At the r2SCAN meta-GGA level, Ni2SbAs3 (space group Pm) shows a states at the Fermi level of 0.38 per eV per atom.